{"compound": "Ba2RuH6", "space_group": "Fm-3m", "system": "holes", "method": "r²SCAN with spin–orbit coupling", "remark": "The holes are so heavy that they may hop rather than move in bands, which the calculation assumes", "Seebeck coefficient at 300 K (doping 1e+18 per cm³) [μV/K]": 740, "Seebeck coefficient at 300 K (doping 1e+19 per cm³) [μV/K]": 542, "Seebeck coefficient at 300 K (doping 1e+20 per cm³) [μV/K]": 346, "Seebeck coefficient at 300 K (doping 1e+21 per cm³) [μV/K]": 173}
{"compound": "Ba2Ge2SrZn2", "space_group": "#166", "method": "r²SCAN+rVV10", "electrons outside the atoms per formula unit": 0.14}
{"compound": "Cr3Ni3Pd", "space_group": "#123", "method": "r2SCAN", "volume [Å³/atom]": 12.4}
{"compound": "CuOSc3", "space_group": "#221", "method": "r2SCAN", "calculated band gap [eV]": 0.00}
{"compound": "La2CuIn", "space_group": "P4/mmm", "method": "r2SCAN", "wavelength (dip in reflectance) [nm]": 690, "reflectance (dip in reflectance) [%]": 55}
{"compound": "Ge0.90625Si0.09375/AlSb0.0625As0.9375 (substrate: GaAs(110))", "method": "HSE06 with spin–orbit coupling", "remark": "this method failed a lab check: barrier for electrons", "electron barrier from the first layer into the second [eV]": -0.020}
{"compound": "tetragonal Co2B(101)/hexagonal AlN(10-10) junction", "method": "r²SCAN+rVV10", "shortest distance across [Å]": 2.11, "interface dipole [eV]": 0.37}
{"compound": "CsAuCl2", "space_group": "R-3m", "method": "r²SCAN+rVV10", "electron mass (in the ab plane) [m_e]": 1.1, "electron mass (along c) [m_e]": 0.58}